First-principles data

When Cr2Al in P-3m1, trigonal is calculated with MACE-MPA-0 (machine-learned potential), the unit cell volume is 37.23 Å³ and the number of atoms in the cell is 3.
When TiSiO4 in I-4, tetragonal is calculated with GGA-PBE, the unit cell volume is 251.2 Å³ and the number of atoms in the cell is 12.
We ran LDA on TlGaPAs in R3m, rhombohedral and found that its conventional cell volume (hexagonal axes, 12 atoms) is 290.6 Å³ and its volume per atom is 24.22 Å³.
We ran PBE+D3(BJ) on NbSSe in P-6m2, hexagonal and found that its volume of the conventional unit cell is 119.3 Å³ and its number of formula units Z is 2.